Simulation summary

| crystal | symmetry | functional | remark | result |
|---|---|---|---|---|
| Mg1 Na2 O6 Pb2 | C2/m | r²SCAN shifted to the HSE06 gap | - | refractive index at long wavelengths 1.96; electronic permittivity 3.86; refractive index at 589 nm 2.05; birefringence at long wavelengths 0.149; birefringence at 589 nm 0.165; Abbe number 14 |
| (111)-oriented Co7 Mn1 surface | Fm-3m | r2SCAN meta-GGA | on the MnCo3 side of (111), next to Co and Mn | barrier to splitting adsorbed CO2 in r2SCAN 0.47 eV |
| Cu1 Sb1 Sr1 | I4_1md | r²SCAN+rVV10 | - | reflectance (450 nm) 38 %; reflectance (550 nm) 44 %; reflectance (633 nm) 48 %; reflectance (650 nm) 49 % |
| Co1 Ru4 Zr5 | P4/mmm | r2SCAN meta-GGA | - | wavelength (dip in reflectance) 480 nm; reflectance (dip in reflectance) 49 % |